{"compound": "AlB₄Ti", "space_group": "No. 191", "method": "r2SCAN", "weighted surface energy of the Wulff shape [J m⁻²]": 2.14, "Wulff area fraction of the main facet family [%]": 34, "Wulff shape flatness": 1.83, "particle elongation (Gibbs–Wulff construction)": 1, "sphericity of the Wulff shape": 0.90, "ΔEf (5 nm particle) [eV per atom]": -0.367}
{"compound": "CuIn3As2Se2", "space_group": "P-4m2", "method": "r2SCAN", "weighted surface energy of the Wulff shape [J m⁻²]": 0.40, "Wulff area fraction of the main facet family [%]": 50, "Wulff shape flatness": 2.22, "particle elongation (Gibbs–Wulff construction)": 1, "sphericity of the Wulff shape": 0.81, "ΔEf (5 nm particle) [eV per atom]": -0.367}
{"compound": "KOSc₂Te₂", "space_group": "No. 123", "method": "r2SCAN", "weighted surface energy of the Wulff shape [J m⁻²]": 0.42, "Wulff area fraction of the main facet family [%]": 47, "Wulff shape flatness": 2.41, "particle elongation (Gibbs–Wulff construction)": 1, "sphericity of the Wulff shape": 0.82, "ΔEf (5 nm particle) [eV per atom]": -1.923}
{"compound": "B₄Mg₂Sc₃", "space_group": "No. 164", "method": "r2SCAN", "weighted surface energy of the Wulff shape [J m⁻²]": 1.28, "Wulff area fraction of the main facet family [%]": 38, "Wulff shape flatness": 1.98, "particle elongation (Gibbs–Wulff construction)": 1, "sphericity of the Wulff shape": 0.87, "ΔEf (5 nm particle) [eV per atom]": -0.442}
{"compound": "Al₂MgN₄Si", "space_group": "No. 31", "method": "r²SCAN+rVV10", "weighted surface energy of the Wulff shape [J m⁻²]": 2.63, "Wulff shape flatness": 1.109, "ΔEf (5 nm particle) [eV per atom]": -1.319}
{"compound": "C₂ScTa", "space_group": "No. 166", "method": "r2SCAN", "weighted surface energy of the Wulff shape [J m⁻²]": 1.62, "Wulff area fraction of the main facet family [%]": 100, "Wulff shape flatness": 1, "particle elongation (Gibbs–Wulff construction)": 1.02, "sphericity of the Wulff shape": 0.81, "ΔEf (5 nm particle) [eV per atom]": -0.653}
{"compound": "HfZr3Si5Se", "space_group": "Cmcm", "method": "r2SCAN", "weighted surface energy of the Wulff shape [J m⁻²]": 0.59, "Wulff area fraction of the main facet family [%]": 74, "Wulff shape flatness": 5.61, "particle elongation (Gibbs–Wulff construction)": 1.08, "sphericity of the Wulff shape": 0.57, "ΔEf (5 nm particle) [eV per atom]": -0.780}
{"compound": "Cs2ThO3", "space_group": "C2/m", "method": "r²SCAN+rVV10", "weighted surface energy of the Wulff shape [J m⁻²]": 0.53, "Wulff area fraction of the main facet family [%]": 38, "Wulff shape flatness": 1.11, "particle elongation (Gibbs–Wulff construction)": 1.01, "sphericity of the Wulff shape": 0.90, "ΔEf (5 nm particle) [eV per atom]": -2.666}